DFT results

crystal  system  method  remark  effective mass of electrons [m_0]
orthorhombic iron disulphide  under 15 GPa pressure  DFT (PBEsol)  doubtful  1.42
zinc-blende manganese monosulfide  -  r2SCAN+rVV10  -  1.12
zinc-blende boron monoarsenide  (111) biaxial strain, ε = -0.8%  MS2  -  0.30
NaCl-type lithium hydride  -  DFT (PBEsol)  -  0.27